Simulation summary

We ran PET-MAD corrected by r2SCAN, by heating in classical dynamics on LiAlSi2O6 in P21212 (temperature: 1200) and found that its first structural phase transition temperature (change in average-structure symmetry, MD with a DFT-corrected MLIP) is 188 K.